Calculations on PdHf₂O₆ in C2/c with r2SCAN meta-GGA yield a unit cell volume of 435.2 Å³, a number of formula units Z of 4 and a volume per atom of 12.09 Å³.
Calculations on Nb6TaMo in Cmcm with SG4 yield a unit cell volume (Z = 4) of 550.6 Å³.
Calculations on Na2Pd3O4 in Immm with GGA-PBEsol yield a volume of the conventional unit cell of 218.4 Å³ and a number of formula units Z of 2.
With GGA-PBEsol, we obtain for Li₂BaMgAsPO₈ in P3 a cell volume (14 atoms) of 162.2 Å³.
With r2SCAN meta-GGA, we obtain for SrGaSiH in P3m1 a conventional cell volume of 74.96 Å³ and a number of atoms in the cell of 4.
With r2SCAN meta-GGA, we obtain for Lu2Os2Si2C in C2/m a cell volume of 225.7 Å³ and a number of atoms in the cell of 14.
Calculations on MgTi₂Pt₉ in P4/mmm with r2SCAN meta-GGA yield a unit cell volume (Z = 1) of 181.0 Å³.
With r2SCAN meta-GGA, we obtain for Co₂NiAl₃ in P4/mmm a volume of the conventional unit cell (Z = 1) of 69.30 Å³ and a volume per atom of 11.55 Å³.
With r2SCAN meta-GGA, we obtain for Zn₂Hg₂S₃Te in R3m a unit-cell volume (hexagonal axes) of 601.1 Å³ and a number of formula units Z of 3.
With MACE-MPA-0 (machine-learned potential), we obtain for Al₂In₂GaN₅ in R3̄m a volume of the unit cell (hexagonal axes, 30 atoms) of 315.9 Å³.
With GAM, we obtain for TaNb2W4Cu in R-3m a unit cell volume (hexagonal axes) of 391.6 Å³ and a number of formula units Z of 3.
Calculations on AlLa₂ in C2/c with SevenNet-l3i5 (machine-learned potential) (remark: doubtful: it relaxed to a cell whose proportions differ from the given one's by over 8%) yield a unit-cell volume of 352.6 Å³ and a number of formula units Z of 4.
Calculations on Cs₃Li₂GeAsP₂ in C2/m with rev-vdW-DF2 yield a unit cell volume of 1002 Å³, a number of formula units Z of 4 and a volume per atom of 27.82 Å³.
With PET-OMat-S (machine-learned potential), we obtain for Pd₂GeSi in Pmc2₁ a unit cell volume of 126.9 Å³, a number of formula units Z of 2 and a volume per atom of 15.86 Å³.
Calculations on CaV4Sb12 in Im-3 with GGA-PBE yield a unit-cell volume of 894.5 Å³ and a number of atoms in the cell of 34.
Calculations on Sc₁₁Mg₉Ni₄ in Cmmm with r2SCAN meta-GGA yield a unit cell volume of 991.7 Å³ and a number of formula units Z of 2.